Simulation summary

[MACE-MPA-0 (machine-learned potential)] SrAl2Si2 (space group P-3m1): unit cell volume = 112.8 Å³, number of atoms in the cell = 5, volume per atom = 22.55 Å³
[r²SCAN+rVV10] LiPdZn4 (space group Cmcm): unit cell volume (Z = 4) = 327.1 Å³
[HSE12s] SnZn4SSe4 (space group R3m, rhombohedral): unit cell volume (hexagonal axes, Z = 3) = 742.5 Å³
[r2SCAN meta-GGA] Li2BaMg2Si2 (space group R-3m, rhombohedral): unit cell volume (hexagonal axes) = 472.9 Å³, number of formula units Z = 3, volume per atom = 22.52 Å³
[DFT (PBEsol)] YLuTa2O8 (space group P2): unit cell volume = 143.4 Å³, number of formula units Z = 1
[PET-OMat-S (machine-learned potential)] LiPd (space group P-6m2, hexagonal): unit cell volume (Z = 1) = 28.29 Å³
[r²SCAN+D3(BJ)] C16H4F6N2S2 (space group P-1, triclinic): unit cell volume (30 atoms) = 351.9 Å³, volume per atom = 11.73 Å³
[optB86b-vdW] MgTlAs (space group R-3m, rhombohedral): unit cell volume (hexagonal axes, 18 atoms) = 482.2 Å³, volume per atom = 26.79 Å³
[r2SCAN meta-GGA] NbMoB (space group P2_1/m, monoclinic): unit cell volume = 77.26 Å³, number of formula units Z = 2
[r2SCAN meta-GGA] MgGeP2 (space group I-42d, tetragonal): unit cell volume (16 atoms) = 352.9 Å³
[DFT (PBEsol)] Al4AsBi3 (space group R3m): unit cell volume (hexagonal axes) = 709.2 Å³, number of atoms in the cell = 24, volume per atom = 29.55 Å³
[r2SCAN meta-GGA] AlBiO3 (space group C2/m, monoclinic): unit cell volume = 242.9 Å³, number of formula units Z = 4
[r2SCAN meta-GGA] Mg2NbN3 (space group Cmcm, orthorhombic): unit cell volume (Z = 4) = 293.9 Å³
[r2SCAN meta-GGA] AgScTe2 (space group R-3m, rhombohedral): unit cell volume (hexagonal axes, 12 atoms) = 322.8 Å³
[HSE06 hybrid DFT] ZnSiAs2 (space group P-4m2, tetragonal): unit cell volume (4 atoms) = 86.48 Å³
[BEEF-vdW] Ba2AuAs (space group R-3m, rhombohedral): unit cell volume (hexagonal axes, Z = 3) = 478.9 Å³, volume per atom = 39.91 Å³
[r²SCAN+rVV10+SOC] ordered Nb2Te0.5S0.5 (space group Imma, orthorhombic): unit cell volume (24 atoms) = 493.8 Å³
[r2SCAN meta-GGA] Pb2Y2O7 (space group Fd-3m): unit cell volume = 1213 Å³, number of formula units Z = 8, volume per atom = 13.78 Å³
[r2SCAN meta-GGA] YNbO4 (space group P2_1/c, monoclinic): unit cell volume (12 atoms) = 157.4 Å³
[DFT (PBEsol)] Y2Ag2Ga3 (space group C2/m, monoclinic): unit cell volume (Z = 2) = 273.6 Å³
[r2SCAN meta-GGA] Y2SeS (space group R3m): unit cell volume (hexagonal axes) = 272.6 Å³, number of atoms in the cell = 12
[PET-OMat-S (machine-learned potential)] Hg6S5Te (space group P3m1): unit cell volume = 342.0 Å³, number of atoms in the cell = 12, volume per atom = 28.50 Å³
[r2SCAN meta-GGA] TiCu3Al8 (space group C222, orthorhombic): unit cell volume = 371.8 Å³, number of atoms in the cell = 24
[r2SCAN meta-GGA] Li2CaTi3Sb2Te3 (space group R3m, rhombohedral): unit cell volume (hexagonal axes) = 802.6 Å³, number of formula units Z = 3, volume per atom = 24.32 Å³